Calculated properties

r²SCAN+rVV10 run on Pa-3 MgTe2(110) on I-42d CuInSe2(110) finished: W_sep = 0.516 J m⁻², minimum distance across the interface d_min = 2.62 Å, dipole-induced potential shift at the interface = -0.0469 eV
r²SCAN+rVV10 run on Ta(110) bonded to SrHfO3(001) (remark: this method failed a lab check: a work of adhesion's change between two substrates) finished: W_sep = 2.17 J m⁻², Wad (capped at 2γ_metal) = 2.17 J m⁻², θc = 104 °
r²SCAN+rVV10 run on Fm-3m Pd(100) on I-42m Cu2ZnGeS4(001) (remark: this method failed a lab check: work of separation) finished: W_sep = 1.69 J m⁻²
r²SCAN+rVV10 run on cubic RbBr(110) deposited on cubic KMnF3(110) finished: W_sep = 0.434 J m⁻², minimum distance across the interface d_min = 2.66 Å, dipole-induced potential shift at the interface = -0.304 eV
r²SCAN+rVV10 run on orthorhombic BaPd(010) deposited on orthorhombic BiGaO3(100) (remark: this method failed a lab check: work of separation) finished: W_sep = 1.24 J m⁻²
r²SCAN+rVV10 run on cubic PtAs2(100) deposited on tetragonal GeO2(110) finished: W_sep = 1.25 J m⁻², minimum distance across the interface d_min = 1.83 Å, dipole-induced potential shift at the interface = -1.32 eV
r²SCAN+rVV10 run on tetragonal Ni3P(110) deposited on tetragonal InGaSb2(100) [zincblende (110)] (remark: this method failed a lab check: work of separation) finished: W_sep = 1.44 J m⁻²
r²SCAN+rVV10 run on orthorhombic PdSi(011) deposited on monoclinic SnNb2O6(100) (remark: this method failed a lab check: work of separation) finished: W_sep = 0.95 J m⁻²
r²SCAN+rVV10 run on hexagonal Pm(0001) deposited on monoclinic ScAl3N4(010) [wurtzite (11-20)] (remark: this method failed a lab check: work of separation) finished: W_sep = 2.01 J m⁻²
r²SCAN+rVV10 run on cubic BaF2(111) deposited on orthorhombic BiGaO3(001) finished: W_sep = 0.670 J m⁻², minimum distance across the interface d_min = 1.88 Å, dipole-induced potential shift at the interface = -0.823 eV
r²SCAN+rVV10 run on cubic ScPd3(111) deposited on hexagonal Ru(0001) finished: W_sep = 4.51 J m⁻², minimum distance across the interface d_min = 2.76 Å, work function of ScPd3 minus that of Ru = -0.55 eV
r²SCAN+rVV10 run on cubic Au(111) deposited on orthorhombic NbB(001) finished: W_sep = 2.91 J m⁻², minimum distance across the interface d_min = 2.21 Å, work function of Au minus that of NbB = 1.74 eV
r²SCAN+rVV10 run on orthorhombic ScAlN2(110) [wurtzite (10-10)] deposited on cubic SiGe(110) finished: W_sep = 1.79 J m⁻², minimum distance across the interface d_min = 1.78 Å, dipole-induced potential shift at the interface = -2.17 eV
r²SCAN+rVV10 run on trigonal HfSe2(0001) deposited on cubic GaP(110), fit 3 finished: W_sep = 0.225 J m⁻², minimum distance across the interface d_min = 3.40 Å, dipole-induced potential shift at the interface = 0.0195 eV
r²SCAN+rVV10 run on orthorhombic SrGa2Te4(010) deposited on hexagonal MoSe2(0001) finished: W_sep = 0.321 J m⁻², minimum distance across the interface d_min = 3.33 Å, dipole-induced potential shift at the interface = -0.276 eV
r²SCAN+rVV10 run on cubic Na(100) deposited on hexagonal Os(10-10) finished: W_sep = 1.90 J m⁻², minimum distance across the interface d_min = 2.82 Å, work function of Na minus that of Os = -2.53 eV
r²SCAN+rVV10 run on W(110) bonded to TiAl-ended Ti3AlC(001) finished: W_sep = 4.06 J m⁻², Wad (capped at 2γ_metal) = 4.06 J m⁻², θc = 87.8 °, interfacial spacing d = 2.18 Å
r²SCAN+rVV10 run on cubic Cr3Si(100) deposited on cubic Lu2O3(100) (remark: this method failed a lab check: work of separation) finished: W_sep = 2.40 J m⁻²
r²SCAN+rVV10 run on tetragonal MnAl(001) deposited on cubic CoAl2O4(100) (remark: this method failed a lab check: work of separation) finished: W_sep = 2.77 J m⁻²
r²SCAN+rVV10 run on C2/c GdNbO4(010) on Pnma GeSe(001) finished: W_sep = 0.386 J m⁻², minimum distance across the interface d_min = 2.67 Å, dipole-induced potential shift at the interface = 0.249 eV
r²SCAN+rVV10 run on Ta(110) bonded to PtCoO2(01−12) (remark: this method failed its lab check) finished: W_sep = 4.20 J m⁻², Wad (capped at 2γ_metal) = 4.20 J m⁻², θc = 62 °
r²SCAN+rVV10 run on cubic CaO(100) deposited on rhombohedral RbHoSe2(11-20) finished: W_sep = 0.644 J m⁻², minimum distance across the interface d_min = 2.22 Å, dipole-induced potential shift at the interface = -1.42 eV
r²SCAN+rVV10 run on hexagonal GaN(0001)A deposited on cubic CaF2(111) finished: W_sep = 1.05 J m⁻², minimum distance across the interface d_min = 1.96 Å, dipole-induced potential shift at the interface = -1.45 eV
r²SCAN+rVV10 run on cubic Pd(100) deposited on tetragonal BaTiO3(100) (remark: this method failed a lab check: work of separation) finished: W_sep = 1.90 J m⁻²
r²SCAN+rVV10 run on Pm-3m KMgF3(110) on I-42d CuInS2(110) finished: W_sep = 0.861 J m⁻², minimum distance across the interface d_min = 2.24 Å, dipole-induced potential shift at the interface = -0.686 eV
r²SCAN+rVV10 run on rhombohedral Mo3Te4(01-12) deposited on orthorhombic Ru2Si(010) finished: W_sep = 1.45 J m⁻², minimum distance across the interface d_min = 2.43 Å, work function of Mo3Te4 minus that of Ru2Si = 0.42 eV
r²SCAN+rVV10 run on orthorhombic Mo2C(101) deposited on rhombohedral PdCoO2(01-12) finished: W_sep = 3.03 J m⁻², minimum distance across the interface d_min = 2.02 Å, work function of Mo2C minus that of PdCoO2 = -0.934 eV
r²SCAN+rVV10 run on tetragonal SrMoO4(001) deposited on monoclinic As2Te3(001) finished: W_sep = 0.291 J m⁻², minimum distance across the interface d_min = 2.90 Å, dipole-induced potential shift at the interface = 0.0832 eV
r²SCAN+rVV10 run on hexagonal C(0001) deposited on TiO2(110) (P42/mnm) (remark: this method failed a lab check: work of separation) finished: W_sep = 0.327 J m⁻²
r²SCAN+rVV10 run on hexagonal Cr2AlC(0001) deposited on tetragonal SnO2(101) (remark: this method failed a lab check: work of separation) finished: W_sep = 4.08 J m⁻²
r²SCAN+rVV10 run on Fddd TiSi2(010) on F-43m AlSb(110) (remark: this method failed a lab check: work of separation) finished: W_sep = 1.38 J m⁻²
r²SCAN+rVV10 run on trigonal CaMg2Sb2(0001) deposited on cubic Si(100) finished: W_sep = 1.19 J m⁻², minimum distance across the interface d_min = 2.63 Å, dipole-induced potential shift at the interface = -1.60 eV